When Cᵢ migration in bixbyite yttrium oxide (charge state -2) is calculated with r²SCAN, the migration barrier E_m in the [0 1 0] direction is 1.64 eV and the E_m (3D, upper bound) is 1.86 eV.

We ran r²SCAN on Moᵢ migration in wurtzite zinc oxide (charge state +4, unpaired electrons: 2) (remark: In r2SCAN a form with the displaced host atom further from the guest, or the host further rearranged, lies up to 0.8 eV below the lowest compact form; this method missed its lab check) and found that its energy barrier for diffusion within the (0 0 1) plane is 1.06 eV.